Simulation summary

Crystal	Symmetry	System	Method	Remark	Result
zirconium platinum antimonide (ZrPt<sub>5</sub>Sb)	P4/mmm	scandium replacing zirconium (ScZr), substitution level 1/4	DFT-PBEsol	-	electronic density of states near the Fermi level (within about 0.4 eV) 0.404 states/eV per atom
platinum silicide (Pt<sub>2</sub>Si)	P31m	zinc replacing platinum (ZnPt) (4-fold site), substitution level 1/18	r²SCAN-L	-	electronic density of states near the Fermi level (within about 0.4 eV) 0.140 states/eV per atom
LaCo2Ge2	I4/mmm	-	LDA+U	-	electronic density of states near the Fermi level (within about 0.4 eV) 0.863 states/eV per atom
tin germanide (Sn<sub>2</sub>Ge<sub>5</sub>)	P-1	silicon replacing germanium (SiGe) (site 2 of 5), substitution level 1/20	r²SCAN+D3(BJ)+SOC	-	electronic density of states near the Fermi level (within about 0.4 eV) 0.056 states/eV per atom
PdCu5Zn6	C2/m	Au substituting for Zn (next to 6 Cu, 2 Pd and 4 Zn), 1 in 18	DFT-PBEsol	-	electronic density of states near the Fermi level (within about 0.4 eV) 0.278 states/eV per atom
nickel cobalt ruthenium silicide (Ni<sub>2</sub>Co<sub>3</sub>RuSi<sub>4</sub>)	Pmm2	-	OFR2	-	electronic density of states near the Fermi level (within about 0.4 eV) 0.586 states/eV per atom
La<sub>4</sub>FeCuCo<sub>2</sub>Ge<sub>8</sub>	Cm	-	r²SCAN+SOC	-	electronic density of states near the Fermi level (within about 0.4 eV) 0.510 states/eV per atom
ZrNi4Cu	F-43m	Pt substituting for Ni, 1 in 16	HSE12	-	electronic density of states near the Fermi level (within about 0.4 eV) 0.352 states/eV per atom
CoAgPtNiAl<sub>4</sub>	Pmmm	superlattice, 1/1 stacking	MGGAC	-	electronic density of states near the Fermi level (within about 0.4 eV) 0.293 states/eV per atom; degree of spin polarisation around E<sub>F</sub> -15.12 %; largest local magnetic moment (spin contribution) 1.279 μ_B
titanium niobium sulfide (TiNb<sub>3</sub>S<sub>8</sub>)	P-3m1	-	rev-vdW-DF2	-	electronic density of states near the Fermi level (within about 0.4 eV) 0.504 states/eV per atom; mixing energy relative to TiS<sub>2</sub> and NbS<sub>2</sub> in the P-3m1 structure 1.104 meV per atom
intermetallic Hf<sub>4</sub>AuZn<sub>3</sub>	Pmm2	zirconium replacing hafnium (ZrHf) (next to 2 Au, 6 Hf and 5 Zn), substitution level 1/16	MS1	-	electronic density of states near the Fermi level (within about 0.4 eV) 0.865 states/eV per atom
ordered SnZrSe<sub>3.5</sub>Te<sub>0.5</sub>	Pm	-	rev-vdW-DF2	-	electronic density of states near the Fermi level (within about 0.4 eV) 0.335 states/eV per atom
hafnium tungsten oxide (HfWO<sub>4</sub>)	P4/nmm	(001) biaxial strain, ε = -1%	DFT-r2SCAN	-	electronic density of states near the Fermi level (within about 0.4 eV) 0.713 states/eV per atom; strain-induced change in total energy 4.969 meV per atom; mean biaxial stress (tension positive) -6.790 GPa
Cs<sub>2</sub>AgPbBr<sub>5</sub>Cl	I4mm	-	DFT-HSE06	-	electronic density of states near the Fermi level (within about 0.4 eV) 0.132 states/eV per atom; mixing energy relative to Cs<sub>2</sub>AgPbCl<sub>6</sub> and Cs<sub>2</sub>AgPbBr<sub>6</sub> in the I4/m structure 1.993 meV per atom
Sn4Si12C4Ge11P	Cm	-	mBEEF	-	electronic density of states near the Fermi level (within about 0.4 eV) 0.095 states/eV per atom
intermetallic Sc<sub>6</sub>CoNi	Cmmm	-	BEEF-vdW	-	electronic density of states near the Fermi level (within about 0.4 eV) 1.383 states/eV per atom; degree of spin polarisation around E<sub>F</sub> -1.47 %; largest local magnetic moment (spin contribution) 0.378 μ_B
vanadium tungsten tantalum sulfide (VW<sub>2</sub>TaS<sub>8</sub>)	P3m1	neutral vacancy on the sulfur sublattice (v<sub>S</sub>) (site 2 of 8), supercell size: 36 atoms	MS-B86bl	-	electronic density of states near the Fermi level (within about 0.4 eV) 0.267 states/eV per atom; degree of spin polarisation around E<sub>F</sub> -11.63 %; largest local magnetic moment (spin contribution) 0.354 μ_B
Mg8Cu2AlZn	P422	+1% uniaxial strain along [001], other dimensions held	DFT-r2SCAN	-	electronic density of states near the Fermi level (within about 0.4 eV) 0.341 states/eV per atom; strain-induced change in total energy 0.685 meV per atom; axial stress under uniaxial loading (tensile positive) 1.109 GPa
luzonite (Cu<sub>3</sub>AsS<sub>4</sub>)	-	-	DFT-HSE06	-	electronic density of states near the Fermi level (within about 0.4 eV) 0.016 states/eV per atom
intermetallic Fe<sub>8</sub>Co<sub>2</sub>AlSn	I4/mmm	-	DFT (LDA)	-	electronic density of states near the Fermi level (within about 0.4 eV) 1.126 states/eV per atom; degree of spin polarisation around E<sub>F</sub> -20.99 %; largest local magnetic moment (spin contribution) 2.575 μ_B
ordered SnSi<sub>2.5</sub>Ge<sub>0.5</sub>C<sub>3</sub>	P1	neutral native germanium interstitial (Ge<sub>i</sub>), supercell size: 28 atoms	r²SCAN+D3(BJ)	-	electronic density of states near the Fermi level (within about 0.4 eV) 0.123 states/eV per atom
purple plague (AuAl<sub>2</sub>)	-	antimony replacing aluminum (SbAl), substitution level 1/16	MS-B86bl	-	electronic density of states near the Fermi level (within about 0.4 eV) 0.265 states/eV per atom
Pd<sub>3</sub>Sb<sub>2</sub>S<sub>2</sub>	I2<sub>1</sub>3	neutral vacancy on the sulfur sublattice (VS), supercell size: 28 atoms	r²SCAN+SOC	doubtful: the cells may differ in a second way, such as a distortion that only some of them made, so their differences needn't come from the stated change	electronic density of states near the Fermi level (within about 0.4 eV) 0.325 states/eV per atom
ordered Zr<sub>0.5</sub>Ti<sub>0.5</sub>Co<sub>3</sub>Al<sub>2</sub>	I4/mmm	-	PBEsol+SOC	-	electronic density of states near the Fermi level (within about 0.4 eV) 0.700 states/eV per atom; largest local magnetic moment (spin contribution) 0.416 μ_B; maximum absolute m<sub>orb</sub> over all atomic sites 0.014 μ_B